Computed values

Cd2ZnO3 [Cc] by DFT (PBEsol) → min. optical phonon freq. at Γ (imag. as negative) 51.01 1/cm
PdCu7 [Fm-3m] by DFT (r2SCAN) → min. optical phonon freq. at Γ (imag. as negative) 103.6 1/cm